Computed values

1T-TaS2 in P-3m1, (0001) surface
functional: r2SCAN
surface energy per unit area: 0.05 J m⁻²

HfNZr3 in Cm
functional: r2SCAN
5d-projected electron count per Hf site in the occupied bands: 2.8
centre of gravity of the occupied Hf 5d states with respect to the Fermi energy: -1.30 eV
4d-projected electron count per Zr site in the occupied bands: 2.9
centre of gravity of the occupied Zr 4d states with respect to the Fermi energy: -1.73 eV
2p-projected electron count per N site in the occupied bands: 4.1
centre of gravity of the occupied N 2p states with respect to the Fermi energy: -4.83 eV

Sr2MnO4 in I4/mmm
functional: r2SCAN
mass per unit volume: 5.47 g/cm^3
decomposition energy (negative if stable): -5 meV/atom
E_coh per atom: 5.37 eV/atom

AuCdKSe2 in P2/c
functional: mBEEF
electron effective mass: 0.42 m_e

Na3Se6Sm2Tm in C2/m
functional: r²SCAN+rVV10
remark: 4f levels left out
energy above the convex hull: 3 meV/atom
mass per unit volume: 5.49 g/cm^3

Ruddlesden-Popper CoO4Sr2
functional: r²SCAN+U
reflectivity for light of wavelength 450 nm: 26 %
reflectivity for light of wavelength 550 nm: 38 %
reflectivity for light of wavelength 633 nm: 27 %
reflectivity for light of wavelength 650 nm: 24 %

MgSb in Pnma
functional: r²SCAN+rVV10
shortest Mg–Sb bond length: 2.83 Å

Ag2HgS3SeSi in Pmn21
functional: r2SCAN
G: 15 GPa
Young's modulus E: 42 GPa

IrRuZn in I4mm
functional: r2SCAN
avg. Bader vol. (Ru): 14.3 Å³
avg. Bader vol. (Ir): 16.0 Å³
avg. Bader vol. (Zn): 11.4 Å³

ErGe2Mn2 in I4/mmm
functional: r2SCAN
average volume per atom: 17.7 Å3/atom

LaNi2Ge2 in P4/nmm
functional: r2SCAN
La 5d PDOS at EF (states/eV/La atom): 0.72
La 4f PDOS at EF (states/eV/La atom): 0.086
Ni 3d PDOS at EF (states/eV/Ni atom): 0.69
Ge 4s PDOS at EF (states/eV/Ge atom): 0.042
Ge 4p PDOS at EF (states/eV/Ge atom): 0.40

Al6Fe5Ni in Cmmm
functional: r2SCAN
K0: 138 GPa

ScRh3Zn2 in P-3m1
functional: r2SCAN
formation energy from the elements: -0.70 eV/atom

C18H20N2Se2 in P-1
functional: r²SCAN+rVV10 shifted to the HSE06 gap
refractive index n for 589 nm light polarised at 44° to the c axis: 1.61
refractive index n for 589 nm light polarised at 50° to the c axis: 2.10
principal refractive index at 589 nm (34° from b): 2.23

GeS4Se6Sn4 in P3m1
functional: B3PW91
calculated smallest direct gap: 1.530 eV

pyrite-type platinum pernitride, -0.8% (001) biaxial strain
functional: HSE06
remark: doubtful
directional harmonic mean hole mass ⟨1/mh*⟩⁻¹: 0.286 m_e

Cd5Te4S in R3m
functional: r2SCAN
r²SCAN energy gap without spin-orbit interaction: 0.75 eV

MnPtNi4 in Cmmm, +1.5% uniaxial strain along [100], other dimensions held
functional: r2SCAN
lowest Γ-point phonon frequency excluding acoustic modes (imaginary reported as negative): 133.4 cm-1

Ag3Br4Cl4Cu in C2/m
functional: LDA
calculated bandgap energy: 0.00 eV

Ca2Ni3RhSb4 in P-4m2, neutral Sb on the Ca site, supercell size: 30 atoms, reference: pure elements
functional: r2SCAN
defect formation enthalpy ΔHf: 2.55 eV

trigonal magnesium bismuthide
functional: r²SCAN0
single-crystal elastic constant C33: 82.5 GPa
single-crystal elastic constant C44: 14.6 GPa
single-crystal elastic constant C66: 18.7 GPa

PtRh3Te8 in C2/m
functional: r²SCAN+rVV10
electronic density of states at the Fermi level N(EF): 0.42 per eV per atom

Ca4Bi2Te in I-42d, holes
functional: r²SCAN+SOC
remark: The undoped crystal's own electrons and holes change the coefficient by 10 μV/K or more up to 10¹⁸ per cm³ at 900 K, and the second set's often at heavier doping and lower temperature too. Those values hang on the gap, and on giving electrons and holes the same relaxation time. r2SCAN usually makes a gap too narrow. HSE06 gives these bands a gap of 1.19 eV
maximum PF/τ at room temperature: 3.0 ×10¹⁰ W/(m K² s)
maximum PF/τ at 600 K: 9.3 ×10¹⁰ W/(m K² s)
maximum PF/τ at 900 K: 16 ×10¹⁰ W/(m K² s)

SSbSc2 in R-3m
functional: r2SCAN
Im ε_inter at ħω = 3 eV: 10
Im ε_inter at ħω = 5 eV: 7.9

CoCrCuO4 in P4122, T = 300 K
functional: r²SCAN+U
κL ∥ a (within one 100 nm grain): 4.6 W/m·K
b-axis lattice thermal conductivity of a single 100 nm grain: 4.6 W/m·K
grain-interior phonon thermal conductivity parallel to c at 100 nm grain size: 3.9 W/m·K

AlNi4U in F-43m, Tl replacing Al, site fraction 1/4
functional: r2SCAN
near-Fermi-level density of states (DOS, window half-width ≈ 0.4 eV): 1.567 states/eV per atom

bixbyite-type ferric oxide
functional: r²SCAN+U
formation energy from the elements: -1.66 eV/atom
measured: Fe2O3 (α, R-3c): formation enthalpy -824.2 kJ/mol (298 K)

amorphous indium-silicon-arsenic-selenium (14 at.% In, 19 at.% Si, 7 at.% As and 60 at.% Se)
functional: r²SCAN+rVV10
remark: a learned potential made the glass; its conductivities tend to be high
300 K min. thermal conductivity (Cahill-Pohl): 0.29 W/m·K
κ_min (Cahill-Pohl, high-T limit): 0.30 W/m·K
longitudinal sound speed cL: 2.46 km s⁻¹
transverse sound velocity: 1.34 km s⁻¹

C14H8N6Ni2 in C2/c
functional: r²SCAN+rVV10 shifted to the HSE06 gap
refractive index n for 589 nm light polarised at 31° to the c axis: 1.72
n (E ∥ b, λ = 589 nm): 1.96
principal refractive index at 589 nm (29° from a): 2.14

monoclinic calcium pyroniobate, T = 600 K
functional: r2SCAN
phonon frequency at which cumulative κ_lat reaches 50% of the total: 59 cm-1
phonon frequency at which cumulative κ_lat reaches 90% of the total: 309 cm-1

BiCuGdO4 in I4mm
functional: r²SCAN+rVV10
shortest Cu–O bond length: 1.94 Å
shortest Bi–O bond length: 2.24 Å
shortest Gd–O bond length: 2.37 Å

Mg2PtZn6 in P-3m1
functional: r2SCAN
avg. Bader vol. (Mg): 6.6 Å³
avg. Bader vol. (Pt): 30.1 Å³
avg. Bader vol. (Zn): 17.0 Å³